Calculations on Cs2Ge2I3Br3 (space group R3m, #160) with HSE yield a calculated band gap of 1.35 eV.